DFT results

## K₃GeF₇ [No. 127]
r²SCAN results
electron effective mass m_n* (density of states): 0.66 m_0
conduction-band effective DOS at 300 K: 1.3e+19 per cm³
E_CB2 − E_CB1: 1.21 eV
hole effective mass: 9.3 m_0
hole density-of-states effective mass: 31 m_0
N_V (300 K): 4.2e+21 per cm³